Computed values

Compound, Space group, Case, Functional, Remark, Result
RuSbTe, "P21, No. 4", "(001) face, Te termination above Sb, from the bulk band edges", DFT-HSE06, -, surface ionization energy 4.9 eV
barium magnesium tetrafluoride, "Cmc21, No. 36", (010) face, DFT-r2SCAN, -, surface ionization energy 8.5 eV
calcite-type gallium orthoborate, -, (10-14) face, DFT-r2SCAN, -, surface ionization energy 7.8 eV
Br2CoCrS2, -, "sheet, +2% uniaxial strain along the shortest lattice vector, other dimensions fixed", DFT-PBEsol, -, ionization energy 5.6 eV
dicobalt diphosphate, "P21/c, No. 14", "(010) face, film thickness 14.5 Å", MS-PBEl, not the ground state, surface ionization energy 6.3 eV
In4AsP3, Amm2, "(100) surface, ending in In2AsP over In2P2, from the bulk band edges", r2SCAN+rVV10, -, surface ionization energy 5.3 eV
Ag2HgS4Si, "I-42m, No. 121", "(001) face, a half layer of Ag termination above 2 S, from the bulk band edges", DFT-r2SCAN, -, surface ionization energy 5.2 eV
Ag2GeMgTe4, "I-42m, No. 121", "(100) face, film thickness 6.3 Å", DFT-HSE06, -, surface ionization energy 5.9 eV
HfSn2Se6, -, "sheet, on the lattice of HfSn2S6", DFT-r2SCAN, -, ionization energy 5.8 eV
Al3InSb4, "P-43m, No. 215", "(110) face, InAlSb2 termination above Al2Sb2, from the bulk band edges", r2SCAN+rVV10, -, surface ionization energy 5.0 eV
Sr6SnO8, Fm-3m, "(100) surface, ending in Sr2SnO4 over O, from the bulk band edges", DFT-HSE06, -, surface ionization energy 5.2 eV
Cd2Sb2Sr, "P-3m1, No. 164", "(10-12) face, Sb termination above Cd, from the bulk band edges", r2SCAN+rVV10, -, surface ionization energy 4.3 eV
Al2Cu2SSe3, "C2, No. 5", "(20-1) face, Cu termination above S, from the bulk band edges", DFT-HSE06, -, surface ionization energy 5.9 eV
K4Nb2O23Si8, "P-1, No. 2", "(110) face, O termination above K, KO, Si and O, from the bulk band edges", DFT-HSE06, -, surface ionization energy 7.6 eV
GeTe, Pnma, "(101) surface, ending in Ge over Ge, from the bulk band edges", DFT-HSE06, -, surface ionization energy 4.6 eV
AcNbO4, "Pnma, No. 62", (001) face, r2SCAN+rVV10, -, surface ionization energy 6.8 eV
Ba2OTe, "P4/nmm, No. 129", "(101) face, Te termination above Ba, from the bulk band edges", DFT-HSE06, -, surface ionization energy 5.6 eV
Na2S2Sr, "P-3m1, No. 164", (0001) face, DFT-r2SCAN, -, surface ionization energy 3.7 eV
AgF6Si, "P-1, No. 2", (110) face, DFT-r2SCAN, -, surface ionization energy 9.5 eV
half-Heusler AlLiSi, -, "(100) face, a half layer of Si termination above LiAl, from the bulk band edges", DFT-HSE06, -, surface ionization energy 4.9 eV
CaCu3O4, "Pm-3n, No. 223", "(110) face, a half layer of CuO2 termination above Cu, from the bulk band edges", DFT-r2SCAN, -, surface ionization energy 5.7 eV
orthorhombic LaScO3, Pnma, "(100) surface, ending in 2 O over LaO, from the bulk band edges", DFT-HSE06, -, surface ionization energy 6.9 eV
BZrN2Cl, I-4m2, "(100) surface, 5.9 Å film", DFT-r2SCAN, -, surface ionization energy 6.2 eV
tetragonal spinel lithium zinc niobate, "P4322, No. 95", "(100) face, a half layer of Li termination above 2 O, from the bulk band edges", DFT-r2SCAN, -, surface ionization energy 6.5 eV
Cu2Mg2Sb4Sr3, "P-3m1, No. 164", "(10-10) face, a half layer of Sr termination above MgCuSb2, from the bulk band edges", r2SCAN+rVV10, -, surface ionization energy 2.3 eV
wurtzite-stannite Cu2CdGeS4, Pmn21, "(110) surface, ending in CdS over CuS, from the bulk band edges", DFT-HSE06, -, surface ionization energy 5.5 eV
CdMgP4Sn2, "I-4, No. 82", "(001) face, a half layer of P termination above MgSn, from the bulk band edges", DFT-HSE06, -, surface ionization energy 5.8 eV
silver hydrogen difluoride, "Pa-3, No. 205", (100) face, DFT-r2SCAN, -, surface ionization energy 6.8 eV
strontium bismuth tantalum oxide, "Cmc21, No. 36", "(100) face, O termination above Bi, from the bulk band edges", r2SCAN+rVV10, -, surface ionization energy 5.2 eV
W2Se3S, P-6m2, "(0001) surface, ending in Se over W, Se, Se, W, Se and Se, from the bulk band edges", DFT-HSE06, -, surface ionization energy 5.2 eV
delafossite CuO2Y, "R-3m, No. 166", "(01-12) face, O termination above YCu, from the bulk band edges", DFT-HSE06, -, surface ionization energy 5.4 eV
Ba2CrO4, Pnma, "(001) surface, ending in Ba over 2 O, from the bulk band edges", r2SCAN+U, -, surface ionization energy 2.3 eV